Computed values

Compound, Theory, Entropy of lattice vibrations at 50 K [J/(mol K)], Entropy of lattice vibrations at 100 K [J/(mol K)], Entropy of lattice vibrations at 200 K [J/(mol K)], Entropy of lattice vibrations at 298 K [J/(mol K)], Entropy of lattice vibrations at 600 K [J/(mol K)], Entropy of lattice vibrations at 1000 K [J/(mol K)]
α-Cu₃V₂O₈, r2SCAN, 21, 72, 176, 263, 452, 608